Calculated properties

1. Al₂CTe (R3m): DFT-PBEsol unit cell volume (hexagonal axes, 12 atoms) 227.5 Å³
2. VNbO₅ (Ama2): r2SCAN+D3(BJ)-ATM unit cell volume 563.7 Å³, number of atoms in the cell 28
3. W₂Cd₂K₂Te₄Br₃Cl₃ (R3): r2SCAN+rVV10 unit cell volume (hexagonal axes) 2740 Å³, number of formula units Z 6, volume per atom 28.54 Å³
4. Co₄MoHf (F4̄3m): AM05 unit cell volume 292.8 Å³, number of formula units Z 4
5. Ti₂SiGe (C2/m): PET-MAD-S 1.6 (machine-learned potential) unit cell volume 121.8 Å³, number of formula units Z 2
6. PtMoGe (P2₁/m): DFT-PBEsol unit cell volume (6 atoms) 91.20 Å³
7. OsNa₃S₄ (I4/mmm): DFT-PBEsol unit cell volume (Z = 2) 315.9 Å³
8. InAg₂₃S₈Br₈ (C2): r2SCANh unit cell volume 1790 Å³, number of atoms in the cell 80
9. AlLa₃S₆ (P3m1): SCAN0 unit cell volume (10 atoms) 245.6 Å³
10. CsAlO₂ (caesium aluminate) (P6₃mc): DFT-PBE unit cell volume 289.0 Å³, number of atoms in the cell 16
11. cubic perovskite YAlO3 (Pm-3m): DFT-PBE unit cell volume 51.18 Å³, number of formula units Z 1, volume per atom 10.24 Å³
12. Cd₂GeO₄ (cadmium orthogermanate) (R3̄): hybrid DFT (HSE06) unit cell volume (hexagonal axes) 2073 Å³, number of atoms in the cell 126, volume per atom 16.45 Å³
13. Ga3PAsSb (P3m1): DFT-PBE unit cell volume (6 atoms) 151.6 Å³, volume per atom 25.27 Å³
14. ZrTaAg (P4/nmm): PET-OMAD-S (machine-learned potential) unit cell volume (Z = 2) 111.9 Å³
15. AlInP₂ (P3m1): DFT-PBEsol unit cell volume 91.21 Å³, number of formula units Z 1
16. Zn₄MgSr (P6/mmm): r2SCAN+SOC unit cell volume 123.2 Å³, number of atoms in the cell 6
17. W₂Zr (P6₃/mmc): SevenNet-0 (machine-learned potential) unit cell volume 226.4 Å³, number of atoms in the cell 12
18. SnGa₂MgAs₄ (I4̄2m): PET-MAD-S 1.6 (machine-learned potential) unit cell volume 403.9 Å³, number of atoms in the cell 16, volume per atom 25.24 Å³
19. MoReS2Se2 (P-6m2): optB86b-vdW unit cell volume (6 atoms) 112.2 Å³
20. WNbSi₄ (Cmmm): DFT-PBEsol unit cell volume 166.6 Å³, number of atoms in the cell 12
21. Mo₃TaS₈ (Imm2): DFT (LDA) unit cell volume (24 atoms) 410.2 Å³
22. berlinite (AlPO4) (P3121): r2SCAN+rVV10 unit cell volume 225.5 Å³, number of atoms in the cell 18, volume per atom 12.53 Å³
23. AgPO₃ (silver(I) metaphosphate) (C2/c): DFT (r2SCAN) unit cell volume 522.8 Å³, number of formula units Z 8
24. CaLaO2 (P-3m1): DFT (r2SCAN) unit cell volume 1115 Å³, number of formula units Z 18
25. Zn3Se2Te (P-3m1): DFT-PBE unit cell volume (6 atoms) 124.6 Å³
26. Pt6Li6Zn2SnGe (Fmm2): PET-OMat-S (machine-learned potential) unit cell volume (64 atoms) 951.0 Å³
27. Al₂Nb (Fm3̄m): PET-MAD-S 1.6 (machine-learned potential) unit cell volume 238.4 Å³, number of formula units Z 4
28. Fr4ZnP2 (R-3m): rVV10 unit cell volume (hexagonal axes, Z = 3) 934.7 Å³, volume per atom 44.51 Å³
29. Lu2Co2Sn (P4/mbm): DFT (r2SCAN) unit cell volume (10 atoms) 189.2 Å³
30. Sn₂ThO₄ (I4/mmm): r2SCAN+rVV10 unit cell volume 682.1 Å³, number of formula units Z 6, volume per atom 16.24 Å³
31. W2Ru3Ni (Cm): HISS unit cell volume (12 atoms) 163.9 Å³, volume per atom 13.66 Å³
32. Fe₆HfGe₆ (P6/mmm): SevenNet-0 (machine-learned potential) (remark: not the ground state) unit cell volume (Z = 1) 179.1 Å³